Simulation summary

Compound  Space group  Theory  Remark  Magnetic moment [μB per formula unit]
CdCl2-type CoCl$_{2}$  R$\bar{3}$m  GGA-PBE  other calculations of this phase find no net moment  3.0
CsKRhF6  P3m1  OFR2  another spin order may be lower  1.00